Calculated properties

KNaLiAlH6 (F-43m) by SevenNet-l3i5 (machine-learned potential) (remark: doubtful: the cell and its end members may not have kept one structure) → K₂LiAlH₆–Na₂LiAlH₆ mixing energy (Fm-3m endmembers as reference) 9.933 meV/atom